Computed values

r2SCAN+rVV10 gives U$_2$CdRb$_2$Se$_6$ (space group C2/m, No. 12) a current spin polarization of 100 %.
r2SCAN+rVV10 predicts that U$_2$TlCs$_3$Te$_6$ (space group C2/m, No. 12) has a current spin polarization of 100 %.
r2SCAN gives Ru$_4$Ca$_3$Sr$_3$O$_{14}$ (space group P1, No. 1) a current spin polarization of -100 %.
r2SCAN predicts that TiU$_2$Na$_3$S$_6$ (space group C2/m, No. 12) has a current spin polarization of 100 %.